When CsMgTiF6 [Imma] is calculated with r2SCAN+U shifted to the HSE06 gap, the n(0) is 1.47, the ε∞ is 2.17, the refractive index at a wavelength of 589 nm is 1.48, the birefringence in the long-wavelength limit is 0.011, the birefringence (λ = 589 nm) is 0.010 and the Abbe number Vd is 74.

When LiAcTeO5 [C2/c] is calculated with r2SCAN shifted to the HSE06 gap, the n(0) is 1.87, the ε∞ is 3.48, the refractive index at a wavelength of 589 nm is 1.89, the birefringence in the long-wavelength limit is 0.055, the birefringence (λ = 589 nm) is 0.057 and the Abbe number Vd is 46.

When Li6Hf2O7 [C2/c] is calculated with r2SCAN shifted to the HSE06 gap, the n(0) is 1.80, the ε∞ is 3.25, the refractive index at a wavelength of 589 nm is 1.83, the birefringence in the long-wavelength limit is 0.019, the birefringence (λ = 589 nm) is 0.020 and the Abbe number Vd is 48.

When monoclinic Na2PbMgO4 [P2/m] is calculated with r2SCAN shifted to the HSE06 gap, the n(0) is 1.92, the ε∞ is 3.70, the refractive index at a wavelength of 589 nm is 2.00, the birefringence in the long-wavelength limit is 0.154, the birefringence (λ = 589 nm) is 0.177 and the Abbe number Vd is 14.